Formula & Space group & Functional & Result \\
\hline
Au5In2 & C2/c & r2SCAN & nearest neighbours (Au–In) 2.83 Å \\
Li2AgAl2 & R-3m & r2SCAN & nearest neighbours (Li–Li) 2.66 Å; nearest neighbours (Ag–Al) 2.68 Å \\
orthorhombic Au3Sb & Pmmn, #59 & r2SCAN & nearest neighbours (Au–Au) 2.77 Å; nearest neighbours (Au–Sb) 2.84 Å \\
triclinic BaLa7Mg5Nb3O24 & P1, #1 & r2SCAN & nearest neighbours (Nb–O) 1.93 Å; nearest neighbours (Mg–O) 2.01 Å; nearest neighbours (La–O) 2.31 Å; nearest neighbours (Ba–O) 2.53 Å \\